Computed values

DFT-r2SCAN gives Al3Sn(BO3)4 (R32) a formation energy from the elements of -2.7 eV per atom. r²SCAN with HSE06 band edges predicts that magnesium substituting for samarium in SmOF (samarium oxyfluoride) (R-3m) (growth conditions giving the lowest defect formation energy) (remark: further charges may be stable) has a defect formation energy with EF halfway between the VBM and CBM of 0.78 eV. HSEsol predicts that Ag2InSnSb2 (R3m) (-1.5% uniaxial strain along [0001]) has a V/N of 25 Å³ per atom. DFT-r2SCAN gives Ni3PO7 (R3m) (remark: not the ground state; doubtful) an a-axis lattice constant of 7.825 angstrom, a c of 6.503 angstrom, a mass density of 4.609 g/cm^3 and a mean NN distance of 1.668 angstrom.